First-principles data

r2SCAN+rVV10 gives tetragonal K3CdCl5 in I4/mcm a 3p-projected electron count per K site in the occupied bands of 6.0, a K 3p-band center vs. VBM (occupied states) of -11.95 eV, a 4d-projected electron count per Cd site in the occupied bands of 10, a Cd 4d-band center vs. VBM (occupied states) of -7.33 eV, a 3p-projected electron count per Cl site in the occupied bands of 5.7 and a Cl 3p-band center vs. VBM (occupied states) of -1.63 eV.

r2SCAN+rVV10 predicts that trigonal Ca9Sb3N2 in P-3m1 has a C11 of 107 GPa, a C12 of 25.1 GPa, a C13 of 19.9 GPa, a C33 of 111 GPa, a C44 of 34.7 GPa and a C14 of -7.5 GPa.